1. monoclinic FLiNaNiO4P (P2_1/c): r2SCAN+U phosphorus electric field gradient (V_zz) -1.25 ×10²¹ V/m², (V_xx − V_yy)/V_zz at the P site 0.62, fluorine electric field gradient (V_zz) -4.08 ×10²¹ V/m², (V_xx − V_yy)/V_zz at the F site 0.24
2. hexagonal As2CuK4Rb (P6_3/mmc): r2SCAN+rVV10 rubidium electric field gradient (V_zz) 3.22 ×10²¹ V/m², (V_xx − V_yy)/V_zz at the Rb site 0.00, magnitude of the Rb quadrupole coupling constant 10.4 MHz, highest-frequency Rb NQR line 5.19 MHz, copper electric field gradient (V_zz) -9.47 ×10²¹ V/m², (V_xx − V_yy)/V_zz at the Cu site 0.00